DFT results

According to DFT-PBEsol, TiFeIrIn [F-43m] has a volume of the conventional unit cell (16 atoms) of 232.0 Å³.

According to r2SCAN+rVV10, ScSbN [Pmma] has a volume of the conventional unit cell (Z = 26) of 1402 Å³.

According to DFT (r2SCAN), W3TaSi8 [Cmmm] has a volume of the conventional unit cell of 328.3 Å³, a number of formula units Z of 2 and a volume per atom of 13.68 Å³.

According to r2SCAN-L, Sn6O [P-31m] has a volume of the conventional unit cell of 171.9 Å³, a number of atoms in the cell of 7 and a volume per atom of 24.55 Å³.

According to PET-OMAD-S+D3(BJ) (machine-learned potential), Mo2SSe3 [P-6m2] has a volume of the conventional unit cell of 216.4 Å³ and a number of formula units Z of 2.

At the DFT-PBE level, wurtzite AlP [P63mc] shows a volume of the conventional unit cell (Z = 2) of 83.54 Å³.

According to DFT-PBEsol, InScO3 [C2/m] has a volume of the conventional unit cell of 252.0 Å³ and a number of atoms in the cell of 20.

At the CHGNet 0.3.0 (machine-learned potential) level, indium vanadate-V shows a volume of the conventional unit cell (Z = 2) of 138.7 Å³.

At the DFT (LDA) level, Sn3GeO4 [P21] shows a volume of the conventional unit cell of 270.9 Å³ and a number of formula units Z of 2.

At the r2SCAN+rVV10 level, Mn2CoB2 [Cmmm] shows a volume of the conventional unit cell of 91.04 Å³ and a number of atoms in the cell of 10.

According to OFR2, Hf3TiSn2 [Fmm2] has a volume of the conventional unit cell of 503.6 Å³, a number of formula units Z of 4 and a volume per atom of 20.98 Å³.

According to GFN1-xTB (tight binding), B6PN5 [P31m] has a volume of the conventional unit cell (Z = 1) of 82.17 Å³.

At the DFT (r2SCAN) level, Sc4GaAlN6 [Amm2] shows a volume of the conventional unit cell (24 atoms) of 256.0 Å³ and a volume per atom of 10.67 Å³.

According to rVV10, Ta3NbC2N2 [Pmm2] has a volume of the conventional unit cell of 92.69 Å³ and a number of formula units Z of 1.

According to DFT (r2SCAN), Y3NiAl3Si2 [P-62m] has a volume of the conventional unit cell of 169.4 Å³ and a number of formula units Z of 1.

According to PET-OMat-S (machine-learned potential), ZrCrSi4C6 [Pmm2] has a volume of the conventional unit cell (12 atoms) of 137.4 Å³.

At the DFT (LDA) level, LiAs [P21/c] shows a volume of the conventional unit cell of 270.8 Å³, a number of atoms in the cell of 16 and a volume per atom of 16.92 Å³.

At the r2SCAN+rVV10 level, CsLuMnS3 [Cmcm] shows a volume of the conventional unit cell of 630.0 Å³ and a number of formula units Z of 4.

At the r2SCAN+rVV10 level, RbLiS [P4/nmm] shows a volume of the conventional unit cell of 138.3 Å³ and a number of atoms in the cell of 6.

At the PBE+D3(BJ) level, WMo3S4Se4 [P3m1] shows a volume of the conventional unit cell of 222.0 Å³, a number of formula units Z of 1 and a volume per atom of 18.50 Å³.

According to DFT (r2SCAN), YScAg [I4mm] has a volume of the conventional unit cell (Z = 2) of 147.3 Å³ and a volume per atom of 24.56 Å³.

According to DFT (r2SCAN), Ag2Sc2TiS6 [P-31m] has a volume of the conventional unit cell of 215.9 Å³, a number of formula units Z of 1 and a volume per atom of 19.63 Å³.

At the PET-OMat-S (machine-learned potential) level, Cu5Ni7 [P3m1] shows a volume of the conventional unit cell of 133.9 Å³ and a number of formula units Z of 1.

According to DFT-PBE, SnGeSeTe [R3m] has a volume of the conventional unit cell (hexagonal axes, 12 atoms) of 340.6 Å³ and a volume per atom of 28.38 Å³.

According to MACE-MPA-0 (machine-learned potential), YVGe [P4/nmm] has a volume of the conventional unit cell (6 atoms) of 118.3 Å³.

At the DFT (r2SCAN) level, Y2Co3Ge5 [Ibam] shows a volume of the conventional unit cell (Z = 4) of 644.0 Å³.

At the MACE-MPA-0 (machine-learned potential) level, KCaSnNbO6 [F-43m] shows a volume of the conventional unit cell of 535.4 Å³, a number of atoms in the cell of 40 and a volume per atom of 13.39 Å³.

According to DFT (r2SCAN), RbMoTeO6 [P312] has a volume of the conventional unit cell (9 atoms) of 152.1 Å³ and a volume per atom of 16.90 Å³.

According to DFT (r2SCAN), CsCaHCl2 [P4/mmm] has a volume of the conventional unit cell (5 atoms) of 137.3 Å³.

At the DFT (r2SCAN) level, Cu4Ge [I4/m] shows a volume of the conventional unit cell (10 atoms) of 121.4 Å³ and a volume per atom of 12.14 Å³.

According to r2SCAN+rVV10, TaTcO4Cl4 [Cmm2] has a volume of the conventional unit cell of 412.2 Å³ and a number of formula units Z of 2.

At the PBE0 level, RbBeVO4 [F-43m] shows a volume of the conventional unit cell (28 atoms) of 446.0 Å³.